1. Cu2Te2Se5 in #12: r2SCAN+rVV10 sunlight absorbed by an opaque piece 51 %, daylight through a 10 nm film 24 %, width of hyperbolic range 0.00 eV, mean interband ε2 from 800 to 2500 nm 21